crystal & symmetry & case & functional & volume [Å³ per atom] \\
\hline
BaPtZnIn & R3m, No. 160 & +0.75% [0001] uniaxial strain & DFT-LDA & 25.1 \\